Within r2SCAN, CsInF$_4$·2H$_2$O [C2/c, No. 15] is found to have an elastic modulus c$_{44}$ of 7.9 GPa, an elastic modulus c$_{55}$ of 14.1 GPa, an elastic modulus c$_{66}$ of 13.6 GPa, an elastic modulus c$_{15}$ of 2.2 GPa, an elastic modulus c$_{25}$ of 1.8 GPa and an elastic modulus c$_{35}$ of 0.7 GPa.

Within r2SCAN and HSE06, Ba5Gd8Zn4O21 [I4/m] is found to have a maximum polar LO phonon wavenumber of 588 cm⁻¹.

Within r2SCAN+rVV10, RhSiTe$_3$ [R$\bar{3}$, No. 148] (at 300 K) is found to have a median group speed of heat-carrying modes in the direction of best heat conduction of 2.1 km/s and a median lifetime of heat-carrying phonons along the direction of highest thermal conductivity of 54 ps.

Within r2SCAN, TiRuPtZn [F-43m] is found to have an Im ε$_{inter}$ at ħω = 3 eV of 32 and an Im ε$_{inter}$ at ħω = 5 eV of 9.4.

Within r2SCAN+U, the calcium yttrium molybdenum oxide Ca$_2$YMoO$_6$ [P2$_1$/c, No. 14] is found to have an effective valence band density of states (300 K) of 5.2e+19 cm^-3, an energy offset ΔE to the next same-spin valence band of 0.17 eV and a splitting between the highest spin-up and highest spin-down valence states of 1.85 eV.

Cu on Sn's site in Cu2BeSnSe4 [I-4] (in the growth that favours it most) was studied in r2SCAN with HSE06 band edges, where its defect formation energy at the valence band maximum (q = -3) equals 4.51 eV.

P42/mnm NiF2(110) on R-3 ZnPdF6(12-32) was studied in r2SCAN+rVV10 with HSE06 band edges, where its valence band lineup (NiF$_2$ measured from ZnPdF$_6$) equals 1.42 eV and its conduction band lineup (NiF$_2$ measured from ZnPdF$_6$) equals 3.50 eV.

Within r2SCAN, Pd2Cu2Zn [I4/mmm] is found to have a mean atomic volume of 13.1 Å3/atom.

the hafnium zirconium vanadium telluride HfZrVTe$_6$ [R3, No. 146] was studied in rVV10+SOC, where its density of electronic states g(E) within roughly 0.2 eV on either side of the Fermi level equals 0.529 states/eV per atom, its maximum local spin moment equals 1.685 μ_B and its maximum on-site orbital magnetic moment (absolute value) equals 0.011 μ_B.

wolframite-type gallium orthoniobate was studied in optPBE-vdW, where its formation energy from the elements equals -2.55 eV/atom.

Within r2SCAN+rVV10, the cesium rubidium potassium iodide Cs$_2$RbKI$_4$ [P2/m, No. 10] is found to have a splitting of the top two valence bands of 0.00 eV.

Within r2SCAN+rVV10, Rb$_2$MoO$_2$S$_2$ [C2/c, No. 15] is found to have a K/G of 2.30, a longitudinal wave velocity of 3.01 km/s, a shear sound velocity of 1.58 km/s, a mean sound velocity v$_m$ of 1.77 km/s, a characteristic Debye temperature Θ of 181 K and a glass limit of κ$_{lat}$ of 0.41 W m⁻¹ K⁻¹.